{"formula": "BaCrSe2F", "sg": "P21/m", "case": "at 600 K", "xc": "r²SCAN", "median MFP of heat-carrying phonons [nm]": 9.1, "median velocity of the phonons responsible for heat conduction [km/s]": 2.0, "median τ of heat-carrying phonons [ps]": 4.1}